Computed values

Within LDA, Bi2 Cl2 S1 Te1 [No. 156] is found to have a conventional cell volume of 170.7 Å³ and a number of atoms in the cell of 6.

Within N12, ScHfP2 [R-3m] is found to have a conventional cell volume (hexagonal axes, Z = 3) of 203.2 Å³.

Cu1 Ni1 O2 [No. 141] was studied in r²SCAN+U, where its conventional cell volume (32 atoms) equals 305.0 Å³.

Within r2SCAN, Cu7 Rh1 [No. 225] is found to have a conventional cell volume of 378.2 Å³, a number of atoms in the cell of 32 and a volume per atom of 11.82 Å³.

F5 O1 Ti2 [No. 139] was studied in r2SCAN, where its conventional cell volume equals 230.2 Å³, its number of atoms in the cell equals 16 and its volume per atom equals 14.39 Å³.

vanadium aluminum carbide MAX phase was studied in BLYP, where its conventional cell volume (Z = 2) equals 99.77 Å³.

Within r2SCAN, LiMgIrAl [F-43m] is found to have a conventional cell volume (16 atoms) of 228.5 Å³.

Within MACE-MPA-0 (machine-learned potential), Co3 Ti2 Y1 [No. 123] is found to have a conventional cell volume (6 atoms) of 89.84 Å³.